DFT results

Formula & Space group & Theory & Density of states at the Fermi energy [per eV per atom] \\
\hline
monoclinic La$_{2}$Au$_{2}$Al$_{3}$ & C2/m & DFT (r2SCAN) & 0.57 \\